DFT results

Within DFT-r2SCAN, YMgAl (R3̄m) is found to have an energy above competing phases of 39 meV/atom and a states at Fermi level of 0.66 per eV per atom.
Within an independent-particle absorption spectrum (r2SCAN+rVV10, shifted to HSE06's gap), Cs₃Au₃Sb₂ (R3̄m) (gap: HSE06, wavelength: 589, thickness: 500) is found to have a theoretical height of the onset of absorption above the band gap of 0.17 eV, a spread of the onset of absorption between polarisations of 0.01 eV, an absorption coefficient at 589 nm of 1.91 per μm, a limiting solar efficiency of a film 500 nm thick of 21.7 %, a refractive index at 589 nm of 3.66 and a birefringence at 589 nm of 0.158.
CuAu-ordered Ga₀.₅Al₀.₅As (-3.6% uniaxial strain along [001], other dimensions held) was studied in HSE06@PBE, where its theoretical smallest direct gap equals 1.829 eV.
NaTiVO₄ (P2₁/m) was studied in DFT-r2SCAN, where its largest atomic moment equals 1.43 μB, its magnetisation equals 0.00 T and its lead of parallel spins over the best other order equals -6 meV per magnetic atom.
YbHfTa₂Ge₂ (P4mm) was studied in DFT-r2SCAN, where its volume equals 19.5 Å³/atom.
Within DFT-PBEsol, AlB₂N₂P (I4̄m2) (remark: doubtful) is found to have a mean electronic relative permittivity of 7.335 and a long-wavelength refractive index (mean over directions) of 2.708.
Within DFT-r2SCAN, ThCu₂ (P6/mmm) is found to have a lattice constant a of 4.364 Å, a lattice constant c of 3.487 Å, a density of 10.37 g/cm³, a mean distance to the nearest neighbour of 2.701 Å and a shortest distance between two atoms of 2.519 Å. As measured, it has a = 4.387, c = 3.472 Å (AlB2 type).
HfN (P6₃/mmc) (on the lattice of NbN) was studied in DFT-PBEsol (remark: without LO-TO splitting), where its highest zone-center phonon equals 685 cm-1.
InGaO₃ II (-0.8% uniaxial strain along [0001]) was studied in PET-OMat-S (machine-learned potential), where its lowest optical phonon at the zone centre (negative if imaginary) equals 81.87 cm⁻¹, its mean lattice thermal conductivity at 300 K equals 16.93 W/(m K), its lattice thermal conductivity across the c axis at 300 K equals 17.87 W/(m K), its lattice thermal conductivity along the c axis at 300 K equals 15.06 W/(m K) and its mean lattice thermal conductivity at 300 K with a single isotope of each element equals 17.00 W/(m K).
Ba₃MnNb₂O₉ (P3̄m1) was studied in DFT-PBE, where its formation energy equals -2.73 eV/atom.
Within HSE06+D3, CsWOF₅ (Imm2) is found to have a magnetic moment of 0.00 μB/atom.
Within DFT-PBEsol, MoSi2-type Ti₂Pd (+1.5% biaxial strain in the (001) plane, other dimensions held) is found to have a density of states within about 0.2 eV of the Fermi level of 0.634 states/eV per atom, a mean Fermi velocity of 4.149 10⁵ m/s, a Drude plasma energy (mean over directions) of 4.441 eV, a Drude plasma energy (in the basal plane) of 4.697 eV, a Drude plasma energy (along c) of 3.879 eV and a resistivity times mean free path, ρλ (mean over directions) of 11.34 10⁻¹⁶ Ω m².